| Crystal | Space group | System | Theory | Remark | Result |
|---|---|---|---|---|---|
| SrPd3Li2 | P6/mmm | - | SCAN | - | density of states within about 0.2 eV of the Fermi level 0.266 states/eV per atom |
| LaTiCu2Ga | I-4m2, tetragonal | - | GGA-PBEsol | - | density of states within about 0.2 eV of the Fermi level 0.845 states/eV per atom; shear modulus (Hill average) 30.78 GPa; Young's modulus (Hill average) 83.46 GPa; elastic constant C11 127.2 GPa; elastic constant C12 84.60 GPa; elastic constant C13 82.23 GPa |
| TiWGe2Si2 | C2 | - | MS-B86bl | - | density of states within about 0.2 eV of the Fermi level 0.396 states/eV per atom |
| moncheite (platinum ditelluride) | - | -1% biaxial strain in the (0001) plane | OFR2 | - | density of states within about 0.2 eV of the Fermi level 0.422 states/eV per atom; mean Fermi velocity 5.202 10⁵ m/s; energy relative to the unstrained cell 2.585 meV/atom; mean in-plane stress, positive in tension -1.715 GPa |
| CaCdAl4Ge2 | R-3m, rhombohedral | - | GGA-PBEsol | - | density of states within about 0.2 eV of the Fermi level 0.220 states/eV per atom |
| La2Ni4Al3Si | P-4m2, tetragonal | on the lattice of La2Pd4Al3Si | OFR2 | doubtful | density of states within about 0.2 eV of the Fermi level 0.749 states/eV per atom |
| AgSn2 | Fm-3m | - | PBEsol+D3(BJ) | doubtful | density of states within about 0.2 eV of the Fermi level 0.497 states/eV per atom; mean Fermi velocity 10.64 10⁵ m/s |
| Cu2Ag | P4/nmm, tetragonal | on the lattice of Cu2Sn | PBEsol+SOC | - | density of states within about 0.2 eV of the Fermi level 0.291 states/eV per atom |